Computed values

β-calcium pentafluoroaluminate / r²SCAN / G-modulus 36.3 GPa / tensile modulus 92.8 GPa / Poisson ratio 0.28 / mass density 2.99 g/cm³ / bulk modulus (K) 68.5 GPa / universal anisotropic index 1.8